cubic Ba2TiSnS6 (Fm-3m, cubic) by DFT-LDA -> unit cell volume 908.6 Å³, number of atoms in the cell 40
WGa (C2/m) by r²SCAN -> cell volume 2763 Å³, number of formula units Z 76
Ga3PN2 (I-4m2) by MACE-MPA-0 (machine-learned potential) -> volume of the unit cell 173.5 Å³, number of formula units Z 2
hexagonal Y3Ni2Ag3 (P-62m, hexagonal) by GGA-PBEsol -> conventional cell volume 156.6 Å³, number of formula units Z 1, volume per atom 19.58 Å³
trigonal CaGaSiH (P3m1, trigonal) by GGA-PBEsol -> volume of the conventional unit cell 65.66 Å³, number of atoms in the cell 4
tausonite (SrTiO3) by GGA-PBEsol -> cell volume (5 atoms) 59.13 Å³
tetragonal Ba3Te2Cl (I4/mmm, tetragonal) by r2SCAN+rVV10 -> unit-cell volume (12 atoms) 475.8 Å³
tetragonal Li4In4Sn (I4/mmm, tetragonal) by r2SCAN+rVV10 -> volume of the unit cell (Z = 2) 375.5 Å³
monoclinic BaSr3S2H4 (Cm, monoclinic) by PET-MAD-S 1.6 (machine-learned potential) -> unit cell volume 442.7 Å³, number of formula units Z 2
Ba2NiMoSe6 (Fm-3m) by SevenNet-0 (machine-learned potential) -> unit cell volume 1035 Å³, number of atoms in the cell 40
KC8 (Fddd) by r2SCAN+rVV10 -> unit cell volume (Z = 8) 891.4 Å³
TiSb (P213) by r²SCAN -> conventional cell volume (Z = 4) 156.8 Å³